Calculated properties

monoclinic CdPSb [C2], uniaxial [100] strain of +1%
functional: DFT-PBEsol
lowest optical phonon at the zone centre (negative if imaginary): 45.66 cm⁻¹